DFT results

When Snᵢ migration in zinc selenide (q=0) is calculated with HSE06, the migration barrier (in all three dimensions) is 0.49 eV. When NiCu₈Zn₃ (Pm) is calculated with r²SCAN, the plasma frequency is 6.92 eV, the rms Fermi velocity is 8.47 ×10⁵ m/s, the resistivity times mean free path is 9.12 ×10⁻¹⁶ Ω m², the lowest plasma frequency is 6.45 eV, the highest plasma frequency is 7.36 eV and the resistivity times mean free path along best axis is 8.62 ×10⁻¹⁶ Ω m². When Nb6Mo5Ru (Immm) is calculated with r²SCAN, the states at the Fermi level per eV per atom of its element (Nb 4d) is 0.34, the states at the Fermi level per eV per atom of its element (Mo 4d) is 0.59 and the states at the Fermi level per eV per atom of its element (Ru 4d) is 0.52. We ran r²SCAN on Mg₁₂In₃Sn (P4/mmm) and found that its absorption of a small sphere in water (400 to 700 nm) is 8.0 μm²/μm³ and its absorption of a small sphere in water (700 to 1350 nm) is 2.3 μm²/μm³. When Ti₃O₃N₂ (Cmcm) is calculated with r²SCAN, the electronic permittivity by r2SCAN is 7.75. When LaPt₂GeSb (P4/nmm) is calculated with HSE06 (remark: doubtful: it includes the strain energy of another functional's geometry), the energy of formation is -1.1 eV per atom. We ran r²SCAN on Cr₇Pb (I4/mmm) (remark: doubtful: it relaxed to a cell whose proportions differ from the given one's by over 8%) and found that its volume is 16 Å³ per atom. When LaAgAuGe₂ (I-4m2) is calculated with r²SCAN (remark: metallic, and in good metals electrons carry most of the heat), the electronic thermal conductivity by Wiedemann Franz at 300 K is 34 W/(m K), the bulk over shear modulus is 2.11, the longitudinal sound speed is 4.06 km/s, the transverse sound speed is 2.19 km/s, the mean sound speed is 2.44 km/s, the Debye temperature is 264 K and the minimum lattice thermal conductivity is 0.62 W/(m K). When Sc₉Hf₂Zr (P4/mmm) is calculated with r²SCAN, the site moments (Zr) is 0.04 μB. When Hg₃As₂Cl₂ (P-1) is calculated with LDA, the hole mass (harmonic mean over directions) is 0.211 m_e. We ran PBEsol on the (010) surface plane of Ti₃AuAl₂ (Cmmm) (17.6 Å thick film) and found that its density of states within about 0.2 eV of the Fermi level is 1.169 states/eV per atom. We ran r²SCAN on Nb₃AuC (Cmcm) and found that its electrons per atom (filled shells, Nb 4d) is 4.1, its band centre from the Fermi level (filled shells, Nb 4d) is -2.65 eV, its electrons per atom (filled shells, Au 5d) is 9.4, its band centre from the Fermi level (filled shells, Au 5d) is -5.42 eV, its electrons per atom (filled shells, C 2p) is 3.2 and its band centre from the Fermi level (filled shells, C 2p) is -4.37 eV. When Hf₂ZrSnSe₈ (P3m1) is calculated with r2SCAN+D3(BJ)-ATM, the hole mass (harmonic mean over directions) is 0.303 m_e. When BaCa (P-3m1) is calculated with PBEsol, the resistivity at 300 K is 55 μΩ cm. When amorphous Si68C22O10 at 2.239 g/cm³ is calculated with r2SCAN+rVV10 (remark: a learned potential made the glass), the Young's modulus is 121.794 GPa, the mean bond length is 2.099 Å, the formation energy is -0.126 eV/atom and the pressure is -6.253 GPa. When LiTl₂PuBr₆ (P2₁/c) is calculated with r2SCAN+U, the mean Bader basin volume (Li) is 4.1 Å³, the mean Bader basin volume (Tl) is 32.8 Å³, the mean Bader basin volume (Pu) is 21.2 Å³ and the mean Bader basin volume (Br) is 39.0 Å³. We ran r²SCAN on Ba₂Mn₂O₅ (P4/mmm) (remark: not the ground state) and found that its density is 6.083 g/cm³, its mean distance to the nearest neighbour is 2.142 Å, its lattice constant a is 3.934 Å, its lattice constant c is 8.193 Å and its mean distance from the Mn site to its 5 nearest neighbours is 1.976 Å. When SrNiPdSi2 (I-4m2) is calculated with r²SCAN, the energy of formation is -0.6 eV per atom. We ran r2SCAN with HSE06 band edges on 4H-SiC(000-1) contacted by PtSn (remark: this method failed its lab check) and found that its electron barrier is 1.12 eV and its hole barrier is 2.01 eV. When Y₂Pt₉Al (Cmmm) is calculated with r²SCAN, the mean interband ε2 from 800 to 2500 nm is 48. When In₂SbP (I-42d) is calculated with r2SCAN+rVV10, the gap slope with pressure is 106 meV/GPa, the calculated gap slope with log volume is -6.03 eV, the calculated least direct gap slope with log volume is -6.03 eV and the hydrostatic bulk modulus is 57.0 GPa. We ran PET-OMAD-S (machine-learned potential) on AgZn₅ (P-62m) and found that its lowest optical phonon at the zone centre (negative if imaginary) is 93.23 cm⁻¹. When C2/m Ni3Sn4(100) on Pbcm TlF(100) is calculated with r2SCAN+rVV10, the shortest distance across is 1.95 Å. We ran r2SCAN+rVV10 on hexagonal BeO(10-10)/rhombohedral RbTmS₂(10-14) and found that its work of separation is 1.10 J/m², its shortest distance across is 2.27 Å and its interface dipole is 0.946 eV. When Na₆PbI₈ (Fm-3m) is calculated with HSE06, the calculated band gap is 3.9 eV. We ran r2SCAN+rVV10 on Ag₃SbTe₃ (R-3) and found that its calculated band gap is 0.7 eV. When ScPd5Pt6 (Immm) is calculated with r²SCAN, the resistivity times mean free path along worst axis is 11.0 ×10⁻¹⁶ Ω m². When rubidium lead bromide (Pnma) is calculated with r2SCAN+rVV10, the energy above hull is 2 meV/atom, the cohesive energy is 3.13 eV/atom, the density is 5.11 g/cm³ and the formation energy with spin-orbit coupling is -1.400 eV/atom. We ran r²SCAN on K9Eu3Si12O32F2 (P-1) and found that its field gradient Vzz (F) is 0.57 ×10²¹ V/m² and its field gradient's asymmetry (F) is 0.87. When Sr2HgO2Br2 (C2/m) is calculated with PBEsol, the energy of formation is -2.1 eV per atom. We ran r²SCAN on Zr₄CoZn (P4/mcc) and found that its field gradient Vzz (Zr) is 6.85 ×10²¹ V/m², its field gradient's asymmetry (Zr) is 0.82, its quadrupole coupling size (Zr) is 29.2 MHz, its highest NQR line (Zr) is 7.95 MHz, its field gradient Vzz (Co) is -2.21 ×10²¹ V/m² and its field gradient's asymmetry (Co) is 0.00. We ran r2SCAN+SOC on CB electrons in dicalcium aluminate (Fmmm) and found that its Seebeck coefficient at 900 K (doping 1e+18 per cm³) is -544 μV/K, its Seebeck coefficient at 900 K (doping 1e+19 per cm³) is -347 μV/K and its Seebeck coefficient at 900 K (doping 1e+20 per cm³) is -164 μV/K.